| Crystal | Symmetry | Functional | Lightness (L*) | CIELAB a* | b* value | CIELAB chroma |
|---|---|---|---|---|---|---|
| Ba2Ca2Zn | I4/mmm | DFT-r2SCAN | 81 | 5 | 10 | 11 |
| yttrium indium germanide Y2In5Ge | Pmmm, no. 47 | DFT-r2SCAN | 87 | -1 | 0.00 | 1 |
| Mg2In3Sn | Fmmm | DFT-r2SCAN | 94 | -1 | 5 | 6 |
| CaPd12 | P6/mmm | DFT-r2SCAN | 82 | 1 | 2 | 2 |